BaNi3Zn2Si3 (Cmcm, no. 63) by r²SCAN+rVV10 → unit cell volume (36 atoms) 563.8 Å³, volume per atom 15.66 Å³
SrPbGeO4 (P212121, no. 19) by HSE06 → cell volume (28 atoms) 443.8 Å³
Li3Sb (Immm) by PET-OMAD-S+D3(BJ) (machine-learned potential) → unit cell volume 125.3 Å³, number of formula units Z 2, volume per atom 15.67 Å³
Ti2IrRh5 (I4/mmm, no. 139) by PET-OMAD-S (machine-learned potential) → unit-cell volume (16 atoms) 220.0 Å³
Y2Mg6Zr (P6/mmm, no. 191) by r2SCAN → volume of the unit cell 223.6 Å³, number of formula units Z 1
Ca6BiS2ClF10 (I4mm) by r²SCAN+rVV10 → volume of the conventional unit cell 637.2 Å³, number of atoms in the cell 40, volume per atom 15.93 Å³
MgMn2Ga (I4/mmm) by r2SCAN → unit cell volume 125.8 Å³, number of atoms in the cell 8
TiNb5Ir2 (P-4m2, no. 115) by SevenNet-l3i5 (machine-learned potential) → cell volume (8 atoms) 137.4 Å³
Ca2PtO4 (Cmmm) by HSE06 → cell volume (14 atoms) 202.3 Å³, volume per atom 14.45 Å³
CuPt-ordered In2PAs (R3m) by PBEsol+D3(BJ) → conventional cell volume (hexagonal axes) 310.4 Å³, number of atoms in the cell 12
NaScTi2O6 (Pmc21) by HSE06 → unit cell volume (Z = 4) 413.6 Å³, volume per atom 10.34 Å³
Ba8Sr7CaBi8In8O48 (P1, no. 1) by B3LYP → unit cell volume 1204 Å³, number of atoms in the cell 80
InGe2N (P63/mmc, no. 194) by MACE-MPA-0 (machine-learned potential) → volume of the conventional unit cell 145.7 Å³, number of formula units Z 2
CClN (I4mm, no. 107) by r²SCAN+D3(BJ) → conventional cell volume (Z = 2) 140.3 Å³
minium (Pb3O4) by PET-OMat-S (machine-learned potential) → unit cell volume (Z = 4) 551.6 Å³, volume per atom 19.70 Å³
h-BN (P63/mmc) by HSE06+D3 → cell volume 35.84 Å³, number of atoms in the cell 4